Calculations on Ba2NiPdO5 (P1) with r2SCAN+U yield a maximum local magnetic moment of 0.85 μB, a saturation magnetization of 0.00 T and an energy by which FM order is favored over the best competing order of -6 meV per magnetic atom. Calculations on MnVSbO6 (P21/c) with r2SCAN+U yield a maximum local magnetic moment of 4.05 μB, a saturation magnetization of 0.58 T and an energy by which FM order is favored over the best competing order of 2 meV per magnetic atom. Calculations on RbCr3O8 (C2/m) with HSE06 hybrid DFT yield a maximum local magnetic moment of 2.37 μB, a saturation magnetization of 0.00 T and an energy by which FM order is favored over the best competing order of -7 meV per magnetic atom. With r2SCAN+rVV10, we obtain for HgReCl6 (R3) a maximum local magnetic moment of 1.74 μB, a saturation magnetization of 0.00 T and an energy by which FM order is favored over the best competing order of -41 meV per magnetic atom.